r²SCAN+rVV10 gives a bilayer with MoS2 on top of PbFI a binding energy of 12.9 meV/Å², a spacing of 3.60 Å and an interface dipole of 0.148 eV.